First-principles data

According to DFT-LDA, Al2Cu2AgIr3 [Pmmm] has a ΔHf of -0.3 eV per atom.
According to r2SCAN meta-GGA, RhMn4Ta5 [P4/mmm] has a minimum tantalum–manganese bond distance d_min of 2.61 Å and a minimum tantalum–rhodium bond distance d_min of 2.78 Å.
According to r2SCAN meta-GGA, NpPN [Cmcm] has a ΔHf of -1.2 eV per atom.
According to r2SCAN+U, Mn2FeP3O12 [C2/c] has a Mn local moment of 3.28 μB and a Fe local moment of -4.02 μB.